Computed values

NbCo₆Ni₅ (space group Cmmm); r²SCAN (remark: doubtful); volume of the unit cell 274.3 Å³; number of formula units Z 2
GaAlB₂O₆ (space group C2/c); r²SCAN; volume of the unit cell 331.2 Å³; number of formula units Z 4